Simulation summary

formula & space group & case & method & remark & result \\
\hline
HfTaCo & Ima2 & - & r2SCAN & - & reflectance (λ = 450 nm) 55 %; reflectance (λ = 550 nm) 59 %; reflectance (λ = 633 nm) 61 %; reflectance (λ = 650 nm) 61 % \\
L10 MnPd & No. 123 & - & PET-OMat-S (machine-learned potential) & not the ground state & lowest zone-center optical phonon frequency (negative if imaginary) 183.8 cm-1 \\
magnesium titanium iridium boride Mg$_2$TiIr$_5$B$_2$ & No. 127 & (210) surface plane, Mg-terminated, with Mg and TiIr$_3$ beneath & r2SCAN & - & WF 4.10 eV \\
calcium iridium oxide CaIrO$_3$ & No. 182 & (0001) plane strained biaxially by +1.5% & HSE06 & - & average DOS within approximately ±0.2 eV of the Fermi level 0.391 states/eV per atom; mean in-plane stress (negative in compression) 2.922 GPa \\